1. C17H16O3 (space group P-1, no. 2): r²SCAN+rVV10 unit cell volume (72 atoms) 657.4 Å³
2. HfCdO3 (space group R-3, no. 148): LDA unit cell volume (hexagonal axes, 30 atoms) 378.3 Å³
3. Cs5GdO4 (space group C2): PBE unit cell volume 596.0 Å³, number of formula units Z 2, volume per atom 29.80 Å³
4. Cd2CaAs2 (space group P-3m1, no. 164): r²SCAN unit cell volume (Z = 1) 121.4 Å³, volume per atom 24.27 Å³
5. PtTiSi2 (space group Pmc21, no. 26): PBE unit cell volume (Z = 2) 122.7 Å³
6. GaP (space group R-3m, no. 166): GFN1-xTB (tight binding) unit cell volume (hexagonal axes, Z = 6) 282.6 Å³
7. GdBiO2I2 (space group P4mm): r²SCAN+rVV10 unit cell volume 145.7 Å³, number of atoms in the cell 6
8. WNb3C2N2 (space group Pmm2, no. 25): r²SCAN unit cell volume 87.05 Å³, number of atoms in the cell 8
9. Ca3Mg21Ti4O32 (space group Cmmm): HSE06 unit cell volume 1260 Å³, number of formula units Z 2
10. Ca4SbAsO (space group I4mm, no. 107): rev-vdW-DF2 unit cell volume (Z = 2) 334.9 Å³
11. InRh2Mg (space group P4/mmm, no. 123): HSE06 unit cell volume 62.02 Å³, number of formula units Z 1
12. InNaO2 (space group R3m, no. 160): PBEsol unit cell volume (hexagonal axes) 153.0 Å³, number of formula units Z 3, volume per atom 12.75 Å³
13. C6H8O4 (space group P-1, no. 2): rVV10 unit cell volume (18 atoms) 158.9 Å³, volume per atom 8.828 Å³
14. RuMnDy2 (space group P3c1, no. 158): PBE unit cell volume 530.2 Å³, number of atoms in the cell 24
15. AlAg3 (space group Imm2, no. 44): PET-OMat-S (machine-learned potential) unit cell volume 137.0 Å³, number of atoms in the cell 8, volume per atom 17.13 Å³
16. LiMgCuGa (space group F-43m): r²SCAN unit cell volume 229.1 Å³, number of atoms in the cell 16
17. ZnZrHfN (space group C2/m, no. 12): HSE06 unit cell volume (16 atoms) 253.3 Å³, volume per atom 15.83 Å³
18. MgCdSSe (space group Pmm2, no. 25): PBEsol unit cell volume 101.1 Å³, number of formula units Z 1
19. fluorite-type PbO2: r²SCAN unit cell volume (12 atoms) 151.1 Å³
20. B1 TiC: GFN1-xTB (tight binding) unit cell volume 78.38 Å³, number of atoms in the cell 8
21. In2Se5 (space group I4/m): PBEsol unit cell volume (Z = 2) 372.0 Å³
22. GaAl3N4 (space group P3m1, no. 156): PET-OMat-S (machine-learned potential) unit cell volume 87.26 Å³, number of formula units Z 1
23. NbVPt8 (space group Cmmm): SCAN+rVV10 unit cell volume 294.2 Å³, number of atoms in the cell 20, volume per atom 14.71 Å³
24. In4Sb3P (space group Cm): PBEsol unit cell volume 514.2 Å³, number of formula units Z 2